When tetragonal BaMoO4 (001) with a rhombohedral BaTiO3 (11-20) overlayer is calculated with r2SCAN+rVV10, the work of separation per unit area is 0.86 J/m2, the minimum distance across the interface d_min is 2.09 Å and the interfacial dipole is -0.04 eV.

We ran DFT (r2SCAN) on tetragonal Mn1 Pt3 Si4 Sr2 (P-4m2) and found that its C11 is 186 GPa, its C12 is 56.2 GPa, its C13 is 88.2 GPa, its C33 is 164 GPa, its C44 is 65.8 GPa and its C66 is 34.1 GPa.

When a monoclinic ordered CuGa0.5Al0.5SeS(110) slab (C2) (top layer Cu, then S, Cu, Se and Al, from the bulk band edges) is calculated with hybrid DFT (HSE06), the surface ionization potential is 5.83 eV.

We ran DFT-LDA on FeAgNi (I4mm) and found that its DOS near EF (about ±0.2 eV) is 0.984 states/eV per atom, its Fermi-surface average of vF is 3.002 10⁵ m/s, its spin polarisation near the Fermi level is -67.55 % and its maximum spin magnetic moment on a single atom is 2.629 Bohr magnetons.

When hexagonal C1 K2 Mn3 O11 V2 (P63/m) (300 K) is calculated with r2SCAN+U, the median heat-carrier MFP is 19 nm, the v_median of heat-carrying phonons is 2.8 km s⁻¹ and the median τph (heat carriers) is 6.0 ps.

When hole transport in monoclinic B3 Ca5 F1 O9 (Cm) is calculated with HSE06 + SOC, the peak τ-scaled power factor σS²/τ at 300 K is 12 ×10¹⁰ W/(m K² s), the peak τ-scaled power factor σS²/τ at 600 K is 13 ×10¹⁰ W/(m K² s) and the peak τ-scaled power factor σS²/τ at 900 K is 12 ×10¹⁰ W/(m K² s).

When a N-on-Te substitution (NTe) in monoclinic Cu2 S2 Si1 Te2 Zn1 (C2) is calculated with hybrid DFT (HSE06), the (0/-) thermodynamic transition level above the valence band edge is 0.08 eV and the (0/-) thermodynamic transition level below the conduction band edge is 1.70 eV.

We ran DFT (r2SCAN) on tetragonal Ca3 Rh2 (I4/mmm) (treated as non-magnetic) and found that its formation energy from the elements is -0.30 eV per atom.

We ran r2SCAN+rVV10 with HSE06 band edges on an Ag-on-Cd substitution (AgCd) in hexagonal Br3 Cd1 Cs1 (P63/mmc) (at the defect's most favorable μ limit) and found that its E_f(q = +1, EF = E_VBM) is 0.52 eV, its E_f(q = 0, EF = E_VBM) is 1.11 eV, its E_f(q = -1, EF = E_VBM) is 2.46 eV, its E_f(q = -2, EF = E_VBM) is 6.85 eV and its E_f(q = -3, EF = E_VBM) is 10.83 eV.

We ran DFT (r2SCAN) on rhombohedral Nb2 Ni1 V3 (R-3m) and found that its bulk elastic modulus is 202 GPa.

When tetragonal ordered AlP0.5Sb0.5 (I-42d) (-0.8% uniaxial strain parallel to [100]) is calculated with hybrid DFT (HSE06) (remark: doubtful), the effective mass of electrons is 0.36 m0.

We ran hybrid DFT (HSE06) on Ga on Sn's site next to Sb on Sn's site in rutile SnO2 (P42/mnm) and found that its magnetic moment (q = +2) is 2 Bohr magnetons, its magnetic moment (q = +1) is 1 Bohr magnetons and its magnetic moment (q = 0) is 0 Bohr magnetons.